{"formula": "AlGaHgSe4", "sg": "I-4, no. 82", "xc": "rMS-RPBEl", "cell volume [Å³]": 380.5, "number of formula units Z": 2, "volume per atom [Å³]": 27.18}
{"formula": "AlHfNTi2", "sg": "Cmcm, no. 63", "xc": "r2SCAN meta-GGA", "cell volume [Å³]": 295.0, "number of formula units Z": 4}
{"formula": "Hf6MnPd4Ti", "sg": "I4mm, no. 107", "xc": "DFT (PBEsol)", "remark": "not the ground state", "cell volume (Z = 2) [Å³]": 426.0}
{"formula": "MnNiTe2", "sg": "R-3m, no. 166", "xc": "DFT (PBEsol)", "cell volume (hexagonal axes, 12 atoms) [Å³]": 239.4}
{"formula": "As3O2Sc4Sr2", "sg": "I4/mmm, no. 139", "xc": "r2SCAN meta-GGA", "cell volume (Z = 2) [Å³]": 438.5}
{"formula": "wurtzite MgTe", "xc": "r²SCAN+D3(BJ)", "cell volume (4 atoms) [Å³]": 132.5}
{"formula": "F3Ge", "sg": "Pm-3m, no. 221", "xc": "r2SCAN meta-GGA", "cell volume [Å³]": 61.64, "number of formula units Z": 1}
{"formula": "CaPt2Zn3", "sg": "P6/mmm, no. 191", "xc": "DFT-LDA", "cell volume (6 atoms) [Å³]": 98.59, "volume per atom [Å³]": 16.43}
{"formula": "C10H14CuIS2", "sg": "C2/m, no. 12", "xc": "r²SCAN+rVV10", "cell volume [Å³]": 1261, "number of formula units Z": 4, "volume per atom [Å³]": 11.26}
{"formula": "HgS", "sg": "P4_2/mnm, no. 136", "xc": "HSE06 hybrid DFT", "cell volume [Å³]": 218.0, "number of formula units Z": 4, "volume per atom [Å³]": 27.25}
{"formula": "BaLa2O4", "sg": "Cmcm", "xc": "HSE06 hybrid DFT", "cell volume [Å³]": 511.8, "number of formula units Z": 4, "volume per atom [Å³]": 18.28}
{"formula": "BrCl3O4Pb4Sr2", "sg": "P1, no. 1", "xc": "rev-vdW-DF2", "cell volume (14 atoms) [Å³]": 345.6}
{"formula": "Sc2CrSbO8", "sg": "Cmmm", "xc": "r²SCAN+U", "cell volume (Z = 2) [Å³]": 270.0}
{"formula": "BrClSr", "sg": "Cmmm, no. 65", "xc": "r2SCAN meta-GGA", "cell volume (12 atoms) [Å³]": 435.9}
{"formula": "L12 Ag3Au", "sg": "Pm-3m", "xc": "DFT (PBE)", "cell volume [Å³]": 71.17, "number of formula units Z": 1}
{"formula": "C3Nb2Ta2Ti2", "sg": "C2/m, no. 12", "xc": "DFT (PBEsol)", "cell volume (18 atoms) [Å³]": 241.3, "volume per atom [Å³]": 13.41}